* Co<sub>2</sub>NbScSb<sub>2</sub> (space group Pmn2<sub>1</sub>, No. 31): r2SCAN largest thickness-shear coupling k² 2.4 %, maximum e<sub>31</sub>,f 0.73 C/m2, highest figure of merit for piezoelectric energy harvesting 2.2 GPa